Simulation summary

hexagonal In$_{3}$IrSc$_{3}$Si$_{2}$ (space group P$\bar{6}$2m) by DFT (r2SCAN) => interband ε$_{2}$ averaged over 800–2500 nm 14
orthorhombic PdIrLa$_{2}$Si$_{4}$ (space group Amm2) by DFT (r2SCAN) => interband ε$_{2}$ averaged over 800–2500 nm 25
NiRhPt2 (space group P4/mmm) by DFT (r2SCAN) => interband ε$_{2}$ averaged over 800–2500 nm 62
hexagonal Mo$_{3}$Cs$_{2}$As$_{3}$ (space group P$\bar{6}$m2) by r2SCAN+rVV10 => interband ε$_{2}$ averaged over 800–2500 nm 4.3